DFT results

SrIBr in Pnma; r2SCAN+rVV10; highest vibration at Γ, without the longitudinal shift 139 cm⁻¹; strongest Raman line between 120 and 400 cm⁻¹ 130 cm⁻¹; scattering efficiency of the strongest Raman line between 120 and 400 cm⁻¹ 2.6 10⁻⁹ per cm and steradian; scattering efficiency of all the Raman lines between 120 and 400 cm⁻¹, longitudinal ones aside 8.8 10⁻⁹ per cm and steradian; share of the strongest Raman line between 120 and 400 cm⁻¹ in the spectrum's area 10 %
F2OSn2 in No. 12; r2SCAN+rVV10; highest vibration at Γ, without the longitudinal shift 638 cm⁻¹; strongest Raman line between 120 and 400 cm⁻¹ 208 cm⁻¹; scattering efficiency of the strongest Raman line between 120 and 400 cm⁻¹ 489.3 10⁻⁹ per cm and steradian; scattering efficiency of all the Raman lines between 120 and 400 cm⁻¹, longitudinal ones aside 1322.6 10⁻⁹ per cm and steradian; share of the strongest Raman line between 120 and 400 cm⁻¹ in the spectrum's area 22 %
IKO3 in No. 19; DFT (r2SCAN); highest vibration at Γ, without the longitudinal shift 797 cm⁻¹; strongest Raman line between 700 and 1400 cm⁻¹ 757 cm⁻¹; scattering efficiency of the strongest Raman line between 700 and 1400 cm⁻¹ 1294.4 10⁻⁹ per cm and steradian; scattering efficiency of all the Raman lines between 700 and 1400 cm⁻¹, longitudinal ones aside 2401.5 10⁻⁹ per cm and steradian; share of the strongest Raman line between 700 and 1400 cm⁻¹ in the spectrum's area 39 %
CaNaP in No. 129; r2SCAN+rVV10; highest vibration at Γ, without the longitudinal shift 258 cm⁻¹; frequency of the strongest Raman line 237 cm⁻¹; scattering efficiency of the strongest Raman line above 50 cm⁻¹ 279.3 10⁻⁹ per cm and steradian; scattering efficiency of all the Raman lines above 50 cm⁻¹, longitudinal ones aside 1106.3 10⁻⁹ per cm and steradian; share of the strongest Raman line in the area of all above 50 cm⁻¹, longitudinal ones aside 25 %
ordered SiNI0.5Br0.5 in No. 7; r2SCAN+rVV10; highest vibration at Γ, without the longitudinal shift 966 cm⁻¹; strongest Raman line between 120 and 400 cm⁻¹ 146 cm⁻¹; scattering efficiency of the strongest Raman line between 120 and 400 cm⁻¹ 432.2 10⁻⁹ per cm and steradian; scattering efficiency of all the Raman lines between 120 and 400 cm⁻¹, longitudinal ones aside 668.5 10⁻⁹ per cm and steradian; share of the strongest Raman line between 120 and 400 cm⁻¹ in the spectrum's area 34 %
ClCsF in No. 139; r2SCAN+rVV10; highest vibration at Γ, without the longitudinal shift 414 cm⁻¹; strongest Raman line between 120 and 400 cm⁻¹ 244 cm⁻¹; scattering efficiency of the strongest Raman line between 120 and 400 cm⁻¹ 474.1 10⁻⁹ per cm and steradian; scattering efficiency of all the Raman lines between 120 and 400 cm⁻¹, longitudinal ones aside 676.1 10⁻⁹ per cm and steradian; share of the strongest Raman line between 120 and 400 cm⁻¹ in the spectrum's area 31 %
Ba2LaNbO6 in No. 12; DFT (r2SCAN); highest vibration at Γ, without the longitudinal shift 764 cm⁻¹; strongest Raman line between 120 and 400 cm⁻¹ 379 cm⁻¹; scattering efficiency of the strongest Raman line between 120 and 400 cm⁻¹ 59.9 10⁻⁹ per cm and steradian; scattering efficiency of all the Raman lines between 120 and 400 cm⁻¹, longitudinal ones aside 152.3 10⁻⁹ per cm and steradian; share of the strongest Raman line between 120 and 400 cm⁻¹ in the spectrum's area 10 %
LuNaO2 in No. 166; DFT (r2SCAN); highest vibration at Γ, without the longitudinal shift 510 cm⁻¹; frequency of the strongest Raman line 391 cm⁻¹; scattering efficiency of the strongest Raman line above 50 cm⁻¹ 51.9 10⁻⁹ per cm and steradian; scattering efficiency of all the Raman lines above 50 cm⁻¹, longitudinal ones aside 58.7 10⁻⁹ per cm and steradian; share of the strongest Raman line in the area of all above 50 cm⁻¹, longitudinal ones aside 88 %